DFT results

- NaLiYCl<sub>5</sub> (space group C2/c): r²SCAN + SOC valence-band spin splitting Δ<sub>v</sub> 0.00 meV, valence-band spin-splitting constant 0.00 eV Å, conduction-band spin splitting Δ<sub>c</sub> 0.00 meV, linear spin-splitting coefficient of the conduction band 0.00 eV Å
- In0.6875Ga0.3125As/In0.8125Ga0.1875P on InP(110): HSE06 + SOC electron barrier from In<sub>0.6875</sub>Ga<sub>0.3125</sub>As into In<sub>0.8125</sub>Ga<sub>0.1875</sub>P 0.339 eV, hole barrier from In<sub>0.6875</sub>Ga<sub>0.3125</sub>As into In<sub>0.8125</sub>Ga<sub>0.1875</sub>P 0.471 eV, calculated energy gap of In<sub>0.6875</sub>Ga<sub>0.3125</sub>As 0.500 eV, calculated energy gap of In<sub>0.8125</sub>Ga<sub>0.1875</sub>P 1.310 eV
- Ta<sub>14</sub>WSn (space group Cmmm): r2SCAN real dielectric function ε<sub>1</sub>(633 nm) -3.0, imaginary part of the dielectric function at 633 nm 17
- AuSbS<sub>2</sub> (space group Pnma), P = 3 GPa: M08-HX calculated electronic band gap 3.85 eV